| Compound | Symmetry | Theory | Result |
|---|---|---|---|
| LiTmO2 | Pnma | r²SCAN shifted to the HSE06 gap | long-wavelength refractive index 1.82; ε<sub>∞</sub> 3.32; n at 589 nm 1.85; Δn(λ → ∞) 0.063; birefringence value (Δn) at λ = 589 nm 0.067; Abbe number 49 |
| BaBi<sub>6</sub>O<sub>20</sub>As<sub>4</sub> | P-1 | r²SCAN shifted to the HSE06 gap | long-wavelength refractive index 2.06; ε<sub>∞</sub> 4.25; n at 589 nm 2.12; Δn(λ → ∞) 0.042; birefringence value (Δn) at λ = 589 nm 0.047; Abbe number 28 |
| CrHoO<sub>4</sub>F | C2/m | r²SCAN shifted to the HSE06 gap | long-wavelength refractive index 1.96; ε<sub>∞</sub> 3.86; n at 589 nm 2.04; Δn(λ → ∞) 0.121; birefringence value (Δn) at λ = 589 nm 0.138; Abbe number 18 |
| Cs<sub>4</sub>P<sub>2</sub>Se<sub>9</sub> | C2/c | r²SCAN+rVV10 shifted to the HSE06 gap | long-wavelength refractive index 2.22; ε<sub>∞</sub> 4.92; n at 589 nm 2.41; Δn(λ → ∞) 0.222; birefringence value (Δn) at λ = 589 nm 0.324; direct absorption edge (α = 1 μm⁻¹) 2.56 eV |
| La<sub>5</sub>Li<sub>5</sub>Si<sub>4</sub>N<sub>12</sub> | P-4b2 | r²SCAN shifted to the HSE06 gap | long-wavelength refractive index 2.30; ε<sub>∞</sub> 5.31; n at 589 nm 2.40; Δn(λ → ∞) 0.026; birefringence value (Δn) at λ = 589 nm 0.034; Abbe number 19 |
| InPmK<sub>2</sub>Cl<sub>6</sub> | R3 | r²SCAN+rVV10 shifted to the HSE06 gap | long-wavelength refractive index 1.73; ε<sub>∞</sub> 3.01; n at 589 nm 1.78; Δn(λ → ∞) 0.013; birefringence value (Δn) at λ = 589 nm 0.011; Abbe number 22 |
| K3Y2PuO6 | C2/m | r²SCAN shifted to the HSE06 gap | long-wavelength refractive index 1.85; ε<sub>∞</sub> 3.44; n at 589 nm 1.90; Δn(λ → ∞) 0.111; birefringence value (Δn) at λ = 589 nm 0.131; Abbe number 20 |
| V<sub>2</sub>MnBaLi<sub>2</sub>O<sub>8</sub> | P-3 | r²SCAN+U shifted to the HSE06 gap | long-wavelength refractive index 2.02; ε<sub>∞</sub> 4.08; n at 589 nm 2.09; Δn(λ → ∞) 0.008; birefringence value (Δn) at λ = 589 nm 0.015; Abbe number 20 |